Simulation summary

1. Ti3VSi2N2 in P-3m1: r²SCAN unit cell volume (16 atoms) 191.4 Å³
2. Y3ZnAl2 in P-3m1: GGA-PBEsol volume of the conventional unit cell 268.7 Å³, number of formula units Z 2, volume per atom 22.39 Å³
3. HfZrC2 in R-3m: GGA-PBEsol volume of the conventional unit cell (hexagonal axes) 299.6 Å³, number of formula units Z 6
4. wurtzite BeSe in P63mc: PBEsol+D3 unit cell volume (4 atoms) 66.67 Å³
5. Sr4AsBiO in I4mm: r2SCAN+D3(BJ)-ATM unit cell volume 412.9 Å³, number of atoms in the cell 14, volume per atom 29.50 Å³
6. ScTaIr2 in Cmmm: r²SCAN unit cell volume (Z = 2) 130.1 Å³
7. Ni5Be3 in P4/mmm: r²SCAN cell volume (8 atoms) 72.72 Å³
8. AlGa3P2As2 in I4/mmm: GGA-PBEsol cell volume 280.0 Å³, number of formula units Z 2, volume per atom 17.50 Å³
9. ordered InSb0.75As0.25 in Pm-3m: DFT-LDA unit cell volume 206.6 Å³, number of atoms in the cell 8
10. Sc3In2N5 in I4/mmm: PET-MAD-S 1.6 (machine-learned potential) volume of the unit cell 236.1 Å³, number of formula units Z 2
11. ScGaInAlN4 in Pm: GGA-PBEsol unit cell volume 102.1 Å³, number of atoms in the cell 8
12. K2Na2SiO4 in C2/m: GGA-PBEsol unit cell volume 244.2 Å³, number of formula units Z 2
13. Ta3V2CN4 in P-6m2: r²SCAN volume of the conventional unit cell 100.7 Å³, number of formula units Z 1, volume per atom 10.07 Å³
14. ordered CdSiS1.5Te1.5 in C2/m: DFT-LDA cell volume V 454.5 Å³, number of atoms in the cell 20, volume per atom 22.72 Å³
15. NiCu3Al8 in Pm-3m: r²SCAN volume of the unit cell 186.4 Å³, number of atoms in the cell 12
16. TiC in P-6m2: WC conventional cell volume 21.13 Å³, number of formula units Z 1
17. LaNi2Ga2 in I4/mmm: GGA-PBEsol unit-cell volume (10 atoms) 171.1 Å³
18. Y2B in R-3m: GGA-PBE unit cell volume (hexagonal axes) 229.0 Å³, number of formula units Z 3
19. Na3InF6 in Fm-3m: r²SCAN unit-cell volume 593.4 Å³, number of atoms in the cell 40
20. spinel Y2CdS4 in Fd-3m: r²SCAN conventional cell volume 1423 Å³, number of atoms in the cell 56
21. TiCl2 in Fmm2: HSE06+D3 volume of the conventional unit cell 229.9 Å³, number of atoms in the cell 12
22. NbHfO4 in Cmmm: r²SCAN volume of the conventional unit cell (12 atoms) 146.8 Å³
23. ReGe in P2_13: MS1 volume of the conventional unit cell (8 atoms) 115.5 Å³, volume per atom 14.44 Å³
24. RaRuO4 in I4_1/amd: r²SCAN unit cell volume 430.1 Å³, number of formula units Z 4
25. MgAlNS in P4/mmm: PET-OMat-S+D3(BJ) (machine-learned potential) unit cell volume 50.21 Å³, number of atoms in the cell 4, volume per atom 12.55 Å³
26. Au2AgCoIn2 in C2: r²SCAN (remark: not the ground state; doubtful) volume of the conventional unit cell (Z = 2) 224.2 Å³, volume per atom 18.68 Å³
27. AgTeF6 in Fm-3m: PET-MAD-S 1.6 (machine-learned potential) unit-cell volume (Z = 4) 644.3 Å³, volume per atom 20.13 Å³
28. ZrV2 in P6_3/mmc: r²SCAN unit cell volume (12 atoms) 204.2 Å³, volume per atom 17.02 Å³
29. Rb4Mg4BiAs3 in I4mm: GGA-PBEsol unit-cell volume (Z = 2) 720.6 Å³
30. ordered CdS0.5Se0.5 in P3m1: PBE+D3(BJ) conventional cell volume 109.0 Å³, number of atoms in the cell 4
31. NaNiF3 in Pm-3m: r2SCAN+U cell volume (Z = 1) 61.00 Å³
32. TiMnRhSi in F-43m: PET-OMat-S (machine-learned potential) conventional cell volume (Z = 4) 204.9 Å³, volume per atom 12.81 Å³